[SevenNet-l3i5 (machine-learned potential)] LaPtGa2Al in Imm2: minimum optical phonon frequency ω_min at the Γ point (imaginary modes negative) = 46.52 cm^-1
[r2SCAN+rVV10] Ni2B(110)/KI(100) junction (remark: this method failed a lab check: work of separation): work of separation W_sep = 0.727 J m-2
[r²SCAN] Tl2Au4Si in C2/m, monoclinic: density = 12.88 g/cc, decomposition energy (negative if stable) = -3 meV per atom, cohesive energy = 3.30 eV/atom, density of states at the Fermi level = 0.25 per eV per atom
[r2SCAN+rVV10] SnGe2F8 in C2/m, monoclinic: theoretical band gap = 3.8 eV
[r²SCAN] SnAg2Mg8 in C2/m, monoclinic: electronic DOS at the Fermi energy = 0.33 per eV per atom
[r2SCAN+U] TiZrCrO6 in P4_2nm, tetragonal: Cr 3d PDOS per atom integrated over occupied states = 3.9, occupied Cr 3d band centre relative to the VBM = -3.09 eV, Zr 4d PDOS per atom integrated over occupied states = 1.7, occupied Zr 4d band centre relative to the VBM = -3.81 eV, Ti 3d PDOS per atom integrated over occupied states = 1.8, occupied Ti 3d band centre relative to the VBM = -3.69 eV
[B1WC] HgSnSe2 in I-42d, tetragonal: average volume per atom = 33 Å³ per atom
[r²SCAN] Pt8Co in I4/mmm, tetragonal: average on-site force constant of Co = 103 N/m, average on-site force constant of Pt = 191 N/m
[PBEsol] Al6TiZr in P-6m2, hexagonal: minimum optical phonon frequency ω_min at the Γ point (imaginary modes negative) = 136.0 cm^-1, phonon-limited basal-plane resistivity at 300 K = 33.97 uOhm cm, phonon-induced electrical resistivity in the c direction at 300 K = 24.34 uOhm cm, λ_e-ph = 0.492, electronic mean free path ℓ at 300 K = 4.677 nm
[r2SCAN+rVV10] In3YSe6 in P2_1/m, monoclinic: formation energy = -1.0 eV/atom
[r2SCAN+rVV10 with HSE06 band edges] GaAs(100)/Ba3In2O6(001) heterointerface: valence band lineup (GaAs measured from Ba3In2O6) = 2.11 eV, conduction band lineup (GaAs measured from Ba3In2O6) = 1.30 eV
[r²SCAN] Zn2Ag5Sr5 in C2/m, monoclinic: ρλ along the worst axis = 24.9 ×10⁻¹⁶ Ω m²
[r2SCAN+rVV10] Fe4TeSe3 in Amm2: bulk modulus K = 26 GPa
[r²SCAN] α-Mg2P2O7 in P2_1/c, monoclinic: Fröhlich polaron constant α of conduction electrons = 2.16, electron polaron binding energy E_p = 180 meV, polaron effective mass m*_p (electron) = 0.74 m_0, hole Fröhlich parameter α_h = 6.07, mean energy of the longitudinal polar phonons = 81 meV
[r2SCAN shifted to the HSE06 gap] AmSr2O4 in Pbam, orthorhombic: direct-transition absorption onset at α = 1 × 10⁴ cm⁻¹ = 3.40 eV, theoretical absorption edge offset above E_g = 0.60 eV, direct-transition absorption onset at α = 10 × 10⁴ cm⁻¹ = 5.04 eV, direct optical absorption coefficient α at λ = 589 nm = 0.00 per μm, ideal solar cell efficiency for a 0.5 μm thick absorber with direct absorption only = 1.7 %
[r2SCAN+rVV10] RbTlS4 in P1: energy spacing of the two uppermost valence bands = 0.20 eV
[r²SCAN] AlB2-type ScB2 in P6/mmm, hexagonal, 600 K (remark: metallic, and in good metals electrons carry most of the heat; by r2SCAN, their part is 84 W/(m K) at 300 K; the lattice part leaves out scattering by electrons, so may be too high): lattice contribution to the thermal conductivity parallel to a = 36 W/m-K, lattice thermal conductivity κ_l in the b direction = 36 W/m-K, phonon thermal conductivity parallel to c = 26 W/m-K
[r²SCAN] CdCoY2C in P4/mmm, tetragonal: average QTAIM atomic volume of Y = 16.0 Å³, average QTAIM atomic volume of Co = 17.9 Å³, average QTAIM atomic volume of Cd = 30.6 Å³, average QTAIM atomic volume of C = 14.5 Å³
[r²SCAN] SrNa4Si3O9 in R32, rhombohedral: n_o = 1.588, refractive index for light polarized along the c axis = 1.580
[r²SCAN] U2Mn3Si5 in P4/mnc: Fermi-level density of states g(E_F) in the presence of SOC = 0.82 per eV per atom
[r²SCAN] Ga3ZnPt2 in Pmc2_1, orthorhombic: bulk modulus K = 138 GPa
[r²SCAN] AlMo3V2 in C2/m, monoclinic: V 3d PDOS per atom integrated over occupied states = 3.9, occupied V 3d band center relative to the Fermi level = -1.52 eV, Mo 4d PDOS per atom integrated over occupied states = 5.3, occupied Mo 4d band center relative to the Fermi level = -2.40 eV, Al 3p PDOS per atom integrated over occupied states = 2.4, occupied Al 3p band center relative to the Fermi level = -3.02 eV
[r2SCAN+rVV10 shifted to the HSE06 gap] HfBeCs2S4 in Fddd, orthorhombic: direct-transition absorption onset at α = 1 × 10⁴ cm⁻¹ = 4.18 eV, theoretical absorption edge offset above E_g = 0.29 eV, direct-transition absorption onset at α = 10 × 10⁴ cm⁻¹ = 4.60 eV, direct optical absorption coefficient α at λ = 589 nm = 0.00 per μm, ideal solar cell efficiency for a 0.5 μm thick absorber with direct absorption only = 0.0 %
[r²SCAN] NpGaCsBr6 in P312, trigonal, 237Np Mössbauer spectrum: Np Mössbauer isomer shift with respect to NpAl2 = -1 mm/s
[r²SCAN] TaGaCa2O6 in C2/m, monoclinic: convex hull distance ΔE_hull = 15 meV per atom, cohesive energy = 6.23 eV/atom, density = 6.14 g/cc, formation energy E_f calculated with spin–orbit coupling (SOC) = -3.031 eV/atom
[r²SCAN] SnAl3Sr2 in R-3m, rhombohedral: average DOS within approximately ±0.2 eV of the Fermi level = 0.407 states/eV per atom, direction-averaged ω_p = 4.694 eV, unscreened plasma energy in the basal plane = 4.715 eV, Drude plasma frequency for light polarized along c = 4.654 eV, ρ_0λ averaged over transport directions = 16.27 10⁻¹⁶ Ω m², basal-plane ρλ = 16.27 10⁻¹⁶ Ω m²
[r²SCAN] SnTi2Y in Cmcm, orthorhombic (remark: metallic, and in good metals electrons carry most of the heat): B/G = 1.65, longitudinal acoustic velocity = 5.29 km/s, v_t = 3.06 km/s, average sound velocity = 3.40 km/s, θ_Debye = 359 K, theoretical minimum κ_L = 0.80 W/m-K
[HSE06] YScTa2O8 in I-4, on the lattice of YLuTa2O8: mean nearest-neighbour distance = 1.954 Å, ⟨d⟩ from the Sc site to its 8 NNs = 2.298 Å
[r2SCAN+D3(BJ)] Li2SiO3 in Cmc2_1, orthorhombic, (110) face, 9.3 Å thick film: theoretical smallest direct gap = 4.992 eV
[HSE06] In2BaF8 in C2/m, monoclinic: theoretical minimum direct band gap = 6.13 eV, theoretical electronic band gap E_g with SOC included = 6.14 eV
[r²SCAN] Sn2CoY3 in Pnma, orthorhombic: electronic DOS at the Fermi energy = 0.53 per eV per atom
[r²SCAN] RuZrSc2 in Imm2, orthorhombic: optical dielectric constant (real part, 633 nm) = 2.5, imaginary relative permittivity (2nk) at 633 nm = 20